First-principles data

Y$_{4}$CuGe$_{8}$ [Pmm2] / r2SCAN / shear modulus G: 53.0 GPa / E-modulus: 131 GPa / Poisson coefficient: 0.24 / calculated density: 6.24 g/cm^3 / inverse volume compressibility: 82.4 GPa / universal anisotropic index: 0.28